First-principles data

Task: estimate the r2SCAN meta-GGA result for Sc3Ru2Au (space group P4/mmm).
Answer: unit cell volume (Z = 1) 103.3 Å³ and volume per atom 17.21 Å³

Q: What does DFT (PBEsol) give for Mo2AuGa (space group P4/mmm)?
A: The cell volume V (4 atoms) is 61.62 Å³.

Q: What does r2SCAN meta-GGA give for Mg2Au3In (space group P4/mmm)?
A: The volume of the conventional unit cell (Z = 1) is 110.5 Å³.

Q: What does r2SCAN meta-GGA give for KPt2Al2 (space group I4/mmm)?
A: The unit cell volume is 197.8 Å³ and the number of formula units Z is 2.

Task: estimate the HISS result for V7Re (space group I4/mmm).
Answer: unit-cell volume (Z = 2) 208.1 Å³

Q: What does r2SCAN+U give for Bi2NiSbO8 (space group Cmmm)?
A: The cell volume V is 306.5 Å³ and the number of atoms in the cell is 24.

Q: What does PET-MAD-S 1.6 (machine-learned potential) give for bct Sn (space group I4/mmm) (remark: doubtful: it relaxed to a cell whose proportions differ from the given one's by over 8%)?
A: The volume of the unit cell is 53.51 Å³ and the number of atoms in the cell is 2.

Task: estimate the MACE-MPA-0 (machine-learned potential) result for Sr2ZrTiO6 (space group P4mm).
Answer: cell volume V 136.9 Å³ and number of formula units Z 1

Q: What does mBEEF give for ZrFe2Sn (space group Fm-3m)?
A: The conventional cell volume (Z = 4) is 234.9 Å³ and the volume per atom is 14.68 Å³.

Q: What does SevenNet-0 (machine-learned potential) give for K3CuCr2O8 (space group P-3m1)?
A: The cell volume V (Z = 1) is 216.6 Å³.

Q: What does vdW-DF-cx give for TaPtS2Te2 (space group P2/m)?
A: The cell volume (6 atoms) is 131.3 Å³.

Q: What does r2SCAN-L give for Cr3Ir4 (space group I4/mmm)?
A: The unit cell volume is 186.5 Å³ and the number of atoms in the cell is 14.

Task: estimate the r2SCAN meta-GGA result for K4BaU3O12 (space group Im-3m).
Answer: volume of the conventional unit cell (Z = 2) 687.2 Å³

Q: What does PET-OMat-S (machine-learned potential) give for Zr2Zn2Sn (space group Cmmm)?
A: The conventional cell volume is 192.2 Å³, the number of atoms in the cell is 10 and the volume per atom is 19.22 Å³.

Q: What does r2SCAN meta-GGA give for Na2IrF6 (space group P42/mnm)?
A: The unit-cell volume (Z = 2) is 250.4 Å³.

Q: What does r2SCAN meta-GGA give for Sc2TcO5 (space group C2/m)?
A: The conventional cell volume (32 atoms) is 368.3 Å³.

Task: estimate the DFT (PBEsol) result for V8Ru (space group I4/mmm).
Answer: volume of the conventional unit cell 232.3 Å³, number of formula units Z 2 and volume per atom 12.90 Å³

Task: estimate the PET-OMat-S (machine-learned potential) result for calcite-type ScBO3.
Answer: unit cell volume (hexagonal axes, 30 atoms) 308.3 Å³

Task: estimate the r2SCAN meta-GGA result for ScTaFe2 (space group Fm-3m).
Answer: unit cell volume (16 atoms) 230.9 Å³

Q: What does DFT (PBEsol) give for Mg4TiIn (space group Amm2)?
A: The unit cell volume is 254.3 Å³ and the number of atoms in the cell is 12.

Task: estimate the MACE-MPA-0 (machine-learned potential) result for Sc2IrAg (space group P4/mmm).
Answer: unit-cell volume (4 atoms) 74.07 Å³

Q: What does r2SCAN meta-GGA give for Ho5Sc3Ir2Al2 (space group F-43m)?
A: The volume of the unit cell (Z = 8) is 2268 Å³.

Q: What does GFN1-xTB (tight binding) give for AlB3N4 (space group P-6m2) (remark: doubtful: it relaxed to a cell whose proportions differ from the given one's by over 8%)?
A: The conventional cell volume (Z = 1) is 101.0 Å³ and the volume per atom is 12.62 Å³.

Q: What does HSE06 hybrid DFT give for CsSnCl3 (space group Pnma)?
A: The cell volume (20 atoms) is 696.2 Å³ and the volume per atom is 34.81 Å³.

Q: What does HSE06 hybrid DFT give for NbTa (space group Cmmm)?
A: The conventional cell volume is 71.80 Å³ and the number of atoms in the cell is 4.

Task: estimate the DFT-LDA result for MnFe2Ni (space group P4/mmm) (remark: doubtful).
Answer: conventional cell volume (Z = 1) 39.97 Å³ and volume per atom 9.992 Å³

Q: What does r2SCAN meta-GGA give for Ti3Ni2Au (space group P-3m1)?
A: The volume of the unit cell (6 atoms) is 85.92 Å³ and the volume per atom is 14.32 Å³.

Q: What does HSE06 hybrid DFT give for ZnThTeO6 (space group Pna21)?
A: The cell volume is 451.8 Å³ and the number of formula units Z is 4.

Task: estimate the r2SCAN meta-GGA result for SrAu5Ga (space group I-4m2).
Answer: unit cell volume 277.3 Å³ and number of formula units Z 2

Q: What does r2SCAN meta-GGA give for Cu2MgAl2Te5 (space group C2)?
A: The unit cell volume (20 atoms) is 572.4 Å³.

Task: estimate the DFT (PBEsol) result for La5Te (space group P4/mmm).
Answer: cell volume (Z = 1) 200.1 Å³

Q: What does DFT (PBEsol) give for Ba2HfZrO6 (space group P4/mmm)?
A: The unit cell volume (10 atoms) is 145.4 Å³.